* Na2Li2OS [#160]: MACE-MPA-0 (machine-learned potential) unit-cell volume (hexagonal axes, 18 atoms) 287.8 Å³
* ordered HfGe0.5Si0.5O4 [#12]: r²SCAN unit cell volume 251.5 Å³, number of atoms in the cell 24
* Mn2Fe2PtNi3 [#12]: GGA-PBEsol volume of the conventional unit cell 185.9 Å³, number of formula units Z 2, volume per atom 11.62 Å³
* ordered Sr0.25Ca0.75Po [#221]: r²SCAN unit cell volume 291.5 Å³, number of atoms in the cell 8
* ZrTiN2 [#123]: GGA-PBEsol unit-cell volume 42.76 Å³, number of formula units Z 1, volume per atom 10.69 Å³
* WPd [#129]: PET-MAD-S 1.6 (machine-learned potential) cell volume V (4 atoms) 61.74 Å³
* Al2Ta3C5 [#12]: PET-MAD-S 1.6 (machine-learned potential) volume of the unit cell 210.7 Å³, number of formula units Z 2
* HgTe [#216]: PBEsol+D3 cell volume V 267.0 Å³, number of atoms in the cell 8
* ordered CdS0.5Se0.25Te0.25 [#65]: PET-OMAD-S (machine-learned potential) unit-cell volume 356.7 Å³, number of atoms in the cell 16
* B1 GeC: GGA-PBEsol unit cell volume 81.68 Å³, number of atoms in the cell 8
* CsBe4As2P [#12]: SevenNet-0 (machine-learned potential) cell volume V 291.1 Å³, number of atoms in the cell 16, volume per atom 18.19 Å³
* Nb2CoSi2 [#12]: GGA-PBEsol conventional cell volume (Z = 4) 278.6 Å³
* Pb3Sn2SeTe4 [#166]: GGA-PBEsol conventional cell volume (hexagonal axes, Z = 3) 943.4 Å³, volume per atom 31.45 Å³
* Lu3Sb2S [#164]: r2SCAN+SOC volume of the conventional unit cell 149.3 Å³, number of atoms in the cell 6
* CaNiC [#131]: r²SCAN cell volume 94.56 Å³, number of atoms in the cell 6
* MgPbSSe [#12]: HSE unit cell volume (16 atoms) 372.6 Å³